Calculated properties

IrGe (space group Pnma), element: Ge by PBEsol, harmonic => root-mean-square displacement of Ge along one axis at 298 K by PBEsol 0.079 Å